Calculated properties

triclinic Na2Cu3Ge4O12 (P-1), at 600 K by r2SCAN -> median group velocity v_g of the heat carriers in the direction of maximum thermal conductivity 1.8 km s⁻¹, median heat-carrier lifetime in the most thermally conductive direction 1.5 ps
hexagonal La5ZnPb3 (P63/mcm), (11-22) surface plane by r2SCAN -> specific surface energy 0.82 J/m^2
trigonal ZrGe2O6 (P-31m) by r2SCAN -> Pugh ratio (K/G) 1.88, longitudinal sound velocity 8.30 km s⁻¹, speed of sound (transverse waves) 4.63 km s⁻¹, v_m 5.16 km s⁻¹, characteristic Debye temperature Θ 702 K, minimal lattice thermal conductivity (k_min) 2.0 W m-1 K-1
RhCu3 (C2/m) by r2SCAN -> E_form 0.04 eV atom⁻¹
monoclinic Mn2NbO3(PO4) (Cm) by r2SCAN+U -> hull distance 31 meV per atom, volumetric mass density 4.08 g/cc
monoclinic Ba2NbF8 (Cm) by HSE06 -> theoretical smallest direct band-gap energy E_g,dir 2.33 eV
monoclinic La4N2O3 (C2/m) by PBEsol -> lowest optical-branch frequency at the BZ center (negative for an imaginary mode) 67.39 cm⁻¹, ε_∞ (isotropic average) 5.854, orientation-averaged phonon thermal conductivity at 300 K 3.149 W m-1 K-1, isotopically pure lattice thermal conductivity κ_pure at 300 K, averaged over x, y and z 3.150 W m-1 K-1, static refractive index n(0) averaged over directions 2.420
ferroelectric orthorhombic ZrO2, B on the Zr site (BZr) by DD-RSH-CAM (remark: further charges may be stable) -> transition level ε(2+/1+) measured from the VBM 1.60 eV, transition level ε(2+/1+) measured down from the CBM 4.84 eV, transition level ε(1+/1-) measured from the VBM 1.91 eV, transition level ε(1+/1-) measured down from the CBM 4.53 eV
monoclinic Mn2Sn3O8 (C2/m) by Boltzmann equation in r2SCAN+U (remark: without scattering by spins) -> lattice thermal conductivity anisotropy κ_max/κ_min at 300 K (r2SCAN+U, BTE) 1.94, lowest directional κ_L at 300 K (r2SCAN+U, phonon BTE) 7.39 W m-1 K-1, isotropically averaged lattice contribution to the thermal conductivity at 300 K (DFT+U, r2SCAN functional) 10.8 W m-1 K-1
orthorhombic GaSCl (Amm2), +1.5% biaxial strain in the (001) plane, other dimensions held by LDA -> hole effective mass (harmonic mean over directions) 2.339 m₀
tetragonal LaYIr2B2N2 (P4mm) by r2SCAN -> small-sphere absorption in water over the 400–700 nm range 14 μm²/μm³, small-sphere absorption in water over the 700–1350 nm range 8.5 μm²/μm³
orthorhombic YPd (Cmcm) by HSE06 -> lowest optical-branch frequency at the BZ center (negative for an imaginary mode) 91.11 cm⁻¹
rhombohedral ScIn3O6 (R3) by PBEsol -> G_H 66.51 GPa, aggregate Young's modulus Y (VRH) 176.7 GPa, second-order elastic constant C11 287.8 GPa, second-order elastic constant C12 152.3 GPa, second-order elastic constant C13 116.7 GPa
DyPtSb (I-4m2), +1% uniaxial strain along [001] by PBEsol -> theoretical VBM–CBM gap 0.00 eV
tetragonal Ag2CuSbS4 (I-42m), electron carriers by HSE06 with spin–orbit coupling -> Seebeck coefficient S at T = 900 K and doping concentration 1e+18 cm⁻³ -341 uV/K, Seebeck coefficient S at T = 900 K and doping concentration 1e+19 cm⁻³ -284 uV/K, Seebeck coefficient S at T = 900 K and doping concentration 1e+20 cm⁻³ -166 uV/K
orthorhombic Ba3B2N4 (P212121) by r2SCAN -> mean onsite force constant of the barium atoms 87 N/m, mean onsite force constant of the boron atoms 579 N/m, mean onsite force constant of the nitrogen atoms 314 N/m
hexagonal BaRh (P63/mmc) by HSE06 -> E_form -0.23 eV atom⁻¹
hexagonal Zr3IrAl3Si2 (P-62m) by r2SCAN -> average QTAIM charge of Zr 1.42 e, average QTAIM charge of Ir -4.25 e, average QTAIM charge of Al 1.66 e, average QTAIM charge of Si -2.50 e
monoclinic SnTaNbO6 (Cm), (001) surface plane by r2SCAN (remark: may be polar) -> specific surface energy 0.37 J/m^2
TaS2 (0001) on a KNdS2 (10-14) substrate by r2SCAN+rVV10 -> shortest nearest-neighbor distance across the interface 3.19 angstrom, interfacial dipole 1.11 eV
rhombohedral MgGeN2 (R3m), +3% biaxial strain in the (10-10) plane by PET-OMat-S (machine-learned potential) -> strain energy 16.96 meV per atom, mean in-plane stress σ_∥ (positive = tensile) 6.994 GPa
SnB4O7 (Pmn21), Be on B's site, site 4b at 0.25 0.82 0.91, in the growth that favours it most by r2SCAN with HSE06 band edges (remark: further charges may be stable) -> defect formation energy at the valence band maximum (q = 0) 1.23 eV, defect formation energy at the valence band maximum (q = -1) 2.24 eV
Heusler MgPd2In by r2SCAN -> Drude plasma frequency 7.97 eV, square root of the mean-square Fermi velocity 10.7 ×10⁵ m/s, ρ_0 × λ 8.39 ×10⁻¹⁶ Ω m²
monoclinic Cu2AlTe3 (Cc) by r2SCAN+rVV10 -> normalized first moment of the occupied Te 5p projected density of states about E_F -3.01 eV